Simulation summary

| compound | space group | system | functional | remark | result |
|---|---|---|---|---|---|
| LiMn2F6 | C2 | - | r²SCAN+U | - | distance to the convex hull 73 meV per atom; ρ$_{calc}$ 3.54 g/cm3 |
| La$_{0.36}$Si$_{0.36}$B$_{0.28}$O$_{1.081}$N$_{0.4}$ glass | - | - | r²SCAN+rVV10 | a learned potential made the glass | volumetric mass density 4.273 g/cm3; Young's modulus 84.386 GPa; average cation CN 4.931; bond length averaged over all bonds 2.106 angstrom; energy of formation ΔE$_f$ -2.668 eV/atom |
| HfCdRbF$_7$ | Cmcm, orthorhombic | - | r2SCAN | - | V$_{zz}$(Rb) -4.33 ×10²¹ V/m²; (V$_{xx}$ − V$_{yy}$)/V$_{zz}$ at the Rb site 0.61; magnitude of e²qQ/h at the Rb site 14.0 MHz; highest nuclear quadrupole resonance frequency of rubidium 7.42 MHz; V$_{zz}$(Cd) -4.55 ×10²¹ V/m²; (V$_{xx}$ − V$_{yy}$)/V$_{zz}$ at the Cd site 0.98 |
| InHf$_5$ | P$\bar{6}$2m, hexagonal | (10$\bar{1}$0) slab, 4.7 Å thick | r2SCAN | - | average DOS within approximately ±0.2 eV of the Fermi level 1.811 states/eV per atom |
| PdCo$_4$Se$_8$ | I$\bar{4}$m2, tetragonal | iron substitutional on cobalt (Fe$_{Co}$), 1 of 8 replaced | LDA | doubtful: it includes the strain energy of another functional's geometry | substitution energy E$_{sub}$ 0.22 eV |
| Ga$_2$Zn$_3$Ca$_3$ | Cmcm, orthorhombic | - | r2SCAN | - | mean Bader basin volume V$_{Bader}$ of Ca 15.3 Å³; mean Bader basin volume V$_{Bader}$ of Zn 26.0 Å³; mean Bader basin volume V$_{Bader}$ of Ga 26.5 Å³ |
| K2HgSiSe4 | I-42m | +2.4% uniaxial strain along [001], other dimensions held | PBEsol | - | energy difference ΔE with respect to the unstrained lattice 3.399 meV per atom; applied uniaxial stress (σ > 0 for tension) 1.694 GPa |
| Ti$_4$GeB$_4$N | P6$_3$/mmc, hexagonal | - | PBEsol | - | phonon-limited resistivity along the most conductive direction at room temperature 32.28 μΩ cm; ratio of the largest to the smallest principal resistivity 1.17; resistivity due to phonon scattering at 77 K, calculated with Ziman's formula 2.12 μΩ cm; phonon-limited (1/ρ)(dρ/dT) at room temperature 0.475 % per K; Drude relaxation time at room temperature 12.5 fs; plasma frequency (PBEsol) 3.31 eV |